Q: What does DFT (r2SCAN) give for Ge1 Ni2 Pt2 Si1 (space group P4mm)?
A: The worst-axis ρ0λ is 34.0 ×10⁻¹⁶ Ω m².

Q: What does hybrid DFT (HSE06) give for L21 TaCo2Ga ((001) plane strained biaxially by -1.2%)?
A: The total magnetic moment per atom is 0.50 μ_B/atom.

Q: What does r2SCAN+rVV10 give for K3 Sb1 Se4 (space group R3c) (T = 300 K)?
A: The lattice thermal conductivity κL of an individual 100 nm crystallite along the a axis is 0.34 W/(m·K), the κL ∥ b (within one 100 nm grain) is 0.34 W/(m·K) and the lattice thermal conductivity along the c axis within a single 100 nm grain is 0.32 W/(m·K).

Task: estimate the DFT (r2SCAN) result for Ca1 In2 Sn1 (space group P4/mmm).
Answer: G-modulus 17.1 GPa, E-modulus 45.5 GPa, Poisson's ratio 0.33, ρ_calc 6.19 g cm⁻³, bulk modulus of elasticity 45.0 GPa and AU 0.12

Task: estimate the DFT (r2SCAN) result for Co1 H6 Na3 (space group Pnma).
Answer: principal component of the electric field gradient at the cobalt site 1.18 ×10²¹ V/m², quadrupole asymmetry parameter for cobalt 0.40, Co quadrupolar coupling constant CQ (absolute value) 12.0 MHz and highest zero-field quadrupole resonance frequency of the Co nuclei 2.52 MHz

Q: What does DFT (r2SCAN) give for Ti3O (space group P-31c)?
A: The r.m.s. amplitude of thermal vibration of Ti along the c-axis at T = 298 K is 0.061 Å, the rms displacement of Ti perpendicular to c at 298 K is 0.065 Å, the r.m.s. amplitude of thermal vibration of O along the c-axis at T = 298 K is 0.064 Å and the rms displacement of O perpendicular to c at 298 K is 0.069 Å.

Q: What does r2SCAN+rVV10 give for Cr1 Np3 Se8 Tl3 (space group R-3m)?
A: The density of states at the Fermi level with spin-orbit coupling is 0.17 per eV per atom.

Task: estimate the DFT (r2SCAN) result for Ce6 Os2 Pb1 (space group C2/m).
Answer: density of states at the Fermi level with spin-orbit coupling 1.77 per eV per atom

Q: What does DFT (r2SCAN) give for the (10-12) face of Cd3 Si5 Sr4 (space group P63/mmc)?
A: The surface energy σ is 0.81 J/m².

Q: What does HSE06 + spin-orbit coupling give for free carriers (electrons) in ordered InAs0.75P0.25 (space group Pmm2)?
A: The Seebeck coefficient S at T = 600 K and doping concentration 1e+18 cm⁻³ is -202 μV K⁻¹ and the Seebeck coefficient S at T = 600 K and doping concentration 1e+19 cm⁻³ is -75 μV K⁻¹.

Q: What does Boltzmann equation in r2SCAN give for ordered Cd0.75Zn0.25O (space group Pmn21)?
A: The fractional contribution of intermode tunnelling to κph at T = 300 K from the phonon Boltzmann equation in r2SCAN is 3.00 %, the ratio of maximum to minimum directional lattice thermal conductivity at 300 K from the Boltzmann transport equation with the r2SCAN functional is 1.46, the 300 K lattice thermal conductivity (LTC) in the lowest-κ direction from r2SCAN Boltzmann transport calculations is 5.63 W/(m·K), the mean relative spectral width of the phonon modes at 300 K from Boltzmann transport theory at the r²SCAN level is 1.30 % and the κl,avg at T = 300 K (r²SCAN) is 6.79 W/(m·K).

Task: estimate the hybrid DFT (HSE06) result for AgBC4N4 (space group P-43m) (-1.6% biaxial strain in the (001) plane).
Answer: volume 19.2 Å³ per atom

Task: estimate the hybrid DFT (HSE06) result for La1 Na1 O4 Si1 (space group Pnma).
Answer: calculated band gap 6.06 eV

Task: estimate the DFT (r2SCAN) result for GdAuSn (space group P63mc).
Answer: normalized volume derivative of the magnetic moment, (V/M)(dM/dV) -0.01 and bulk modulus of elasticity 81.7 GPa

Task: estimate the DFT (r2SCAN) result for Al1 Ga1 Nb1 Ti1 (space group Pmmm).
Answer: heat of formation -0.44 eV per atom

Task: estimate the DFT (r2SCAN) result for SrCu2F8 (space group I-4).
Answer: phonon cutoff frequency 721 cm⁻¹, maximum ωLO(Γ) 715 cm⁻¹, average phonon frequency 290 cm⁻¹, first-moment Debye temperature 556 K, largest frequency gap in the phonon band structure 158 cm⁻¹ and vibrational energy at 0 K 53.9 meV atom⁻¹

Task: estimate the hybrid DFT (HSE06) result for Cd1 Hg1 Mg1 Te3 (space group Imm2).
Answer: calculated band gap 1.40 eV

Task: estimate the r2SCAN+rVV10 result for C12H30IN6NaO6 (space group R-3).
Answer: G-modulus 7.4 GPa, E-modulus 19.3 GPa, Poisson's ratio 0.30, ρ_calc 1.74 g cm⁻³, bulk modulus of elasticity 16.1 GPa and AU 2.9

Task: estimate the HISS result for Ga1 Mn1 Si1 (space group P4/nmm).
Answer: calculated band gap 1.97 eV

Q: What does DFT (r2SCAN) give for B1 La1 Pd3 Pt1 (space group P6/mmm)?
A: The real relative permittivity (n² − k²) at 633 nm is 1.4 and the absorptive part ε2 of the complex permittivity for 633 nm light is 22.

Q: What does MGGAC give for Mo3WN4 (space group P-6m2) (-1.6% uniaxial strain along [11-20])?
A: The D(E) averaged from about 0.2 eV below to about 0.2 eV above EF is 0.499 states/eV per atom.

Task: estimate the r2SCAN, against HSE06's band edges result for interstitial C in monoclinic HfO2 (space group P21/c).
Answer: defect donor level below the conduction band edge 2.16 eV and deepest defect level measured from the nearest band edge 2.39 eV

Task: estimate the DFT (r2SCAN) result for BiCu2O3 (space group P21/c).
Answer: net spin moment with SOC 0.99 μB per formula unit

Task: estimate the hybrid DFT (HSE06) result for Ag1 As2 Ga3 Se2 (space group P-4m2).
Answer: calculated band gap 1.01 eV

Q: What does DFT (r2SCAN) give for Ca2 F1 N2 (space group C2/c) (T = 300 K) (remark: metallic, and in good metals electrons carry most of the heat; the lattice part leaves out scattering by electrons, so may be too high)?
A: The lattice contribution to the thermal conductivity is 7.8 W/(m·K), the monoisotopic lattice thermal conductivity is 7.9 W/(m·K), the phonon thermal conductivity κph in grains of size 100 nm is 5.6 W/(m·K), the phonon thermal diffusivity is 3.5 mm²/s, the heat capacity at constant volume (Cv) is 2.26 MJ/(m³ K) and the mode-heat-capacity-weighted average anharmonic linewidth as a percentage of frequency is 1.4.

Q: What does the study of doping limits (r2SCAN, against HSE06's band edges) give for Ga2 S1 Si1 (space group I-42d)?
A: The E_CBM − E_pin for n-type doping is 0.567 eV and the p-type doping limit above the VBM is 0.47 eV.

Task: estimate the DFT (r2SCAN) result for Ir1 S1 Si1 (space group P21/c).
Answer: average static dielectric constant 16.5, average polar optical phonon (POP) energy 49 meV and mean phonon energy 35 meV

Q: What does r2SCAN+rVV10 give for Sc3 Te4 (space group R3m)?
A: The interband contribution to ε2 at 3 eV is 11 and the interband contribution to ε2 at 5 eV is 6.5.

Q: What does DFT (r2SCAN) give for Mg2 O6 Sn1 Zr1 (space group R3) (temperature: 300)?
A: The c-axis phonon thermal conductivity κph at T = 300 K (Boltzmann transport equation, r²SCAN meta-GGA) is 9.69 W/(m·K).

Task: estimate the hybrid DFT (HSE06) result for Ba2Nb2O7 (space group C2/m).
Answer: calculated band gap 5.85 eV

Task: estimate the DFT (r2SCAN) result for Au4 Pd1 Pt4 (space group I4/mmm).
Answer: Pd-4d N(EF) per eV per Pd atom 0.71, Pt-5d N(EF) per eV per Pt atom 1.22 and Au-5d N(EF) per eV per Au atom 0.24

Task: estimate the r2SCAN+rVV10 result for I4/m Ti5Se4(100) on P63mc AlN(11-20).
Answer: shortest nearest-neighbour distance across the interface 2.04 Å and interface dipole (ID) -0.282 eV